Calculated properties

compound & symmetry & method & result \\
\hline
Ge5 La8 S1 & I$\bar{4}$ & r²SCAN & unit cell volume (28 atoms) 806.1 Å³; volume per atom 28.79 Å³ \\
Fe1 O4 Sr2 & I4/mmm & r²SCAN & cell volume V (Z = 2) 182.1 Å³; volume per atom 13.01 Å³ \\
Si2 V3 & P4/mbm & PET-MAD-S 1.6 (machine-learned potential) & unit cell volume 130.3 Å³; number of atoms in the cell 10 \\
Mn1 S6 Si1 W1 & P2$_{1}$/c & r²SCAN+rVV10 & conventional cell volume 1523 Å³; number of atoms in the cell 72 \\
Ge1 Na1 Sb1 Te3 & P3m1 & r²SCAN+rVV10 & volume of the conventional unit cell (Z = 1) 177.7 Å³ \\
Gd1 Li1 N4 Si2 & Pc & r²SCAN & cell volume (16 atoms) 183.8 Å³ \\
O1 Se1 W1 & P312 & r²SCAN+rVV10 & cell volume V 1156 Å³; number of formula units Z 24 \\
Mg6 Se7 Zn1 & R$\bar{3}$m & MACE-MPA-0 (machine-learned potential) & cell volume V (hexagonal axes, Z = 3) 865.5 Å³ \\